Simulation summary

When CaZnSiO<sub>4</sub>·H<sub>2</sub>O (space group Cc) is calculated with r²SCAN, the magnetic moment is 0.00 μB per formula unit.
We ran r²SCAN+rVV10 on In<sub>2</sub>Ga<sub>4</sub>O<sub>9</sub> (space group P-1) and found that its magnetic moment is 0.00 μB per formula unit.
When GdVO4 (space group I41/amd) is calculated with GGA-PBE (remark: other calculations of this phase find no net moment), the magnetic moment is 7.00 μB per formula unit.
We ran r²SCAN on BaSrTiO<sub>4</sub> (space group Cmcm) and found that its magnetic moment is 0.00 μB per formula unit.
We ran GGA-PBE on Y<sub>2</sub>Ni<sub>8</sub>B<sub>2</sub>H<sub>3</sub> (space group P6mm) and found that its magnetic moment is 0.00 μB per formula unit.
When CsSc<sub>2</sub>Se<sub>4</sub> (space group R-3m) is calculated with r²SCAN+rVV10, the magnetic moment is 0.00 μB per formula unit.
When Ag<sub>5</sub>Co (space group P4/mmm) is calculated with GGA-PBEsol, the magnetic moment is 0.00 μB per formula unit.
When Mg5Tl (space group R3) is calculated with r²SCAN, the magnetic moment is 0.00 μB per formula unit.